Simulation summary

compound	space group	theory	result
Pm-3m TaIr3(100) on P4/nmm SnO(001)	-	r²SCAN+rVV10	shortest nearest-neighbor distance across the interface 2.48 Å; interfacial dipole 1.44 eV
tetragonal Mn3FeCo2	P4/mmm	PBEsol+DMFT	largest local d moment surviving at long times in the paramagnet 3.088 Bohr magnetons; largest instantaneous d-electron local moment 3.358 Bohr magnetons